## BaPtAuZn2 [I4mm]
r2SCAN results
cell volume V: 219.2 Å³
number of atoms in the cell: 10

## HfNbCN [P3m1]
r²SCAN+rVV10 results
cell volume V: 45.44 Å³
number of atoms in the cell: 4

## SrK2O2 [C2/m]
rVV10 results
cell volume V (10 atoms): 229.2 Å³
volume per atom: 22.92 Å³

## cubic perovskite CsMnCl3
HSE06 results
cell volume V (Z = 1): 135.2 Å³